BEEF-vdW, on RPBE's structures run on (311) TaNbSi4 surface (F222), slab: large finished: adsorption energy ΔE_H calculated with the BEEF-vdW functional = -0.17 eV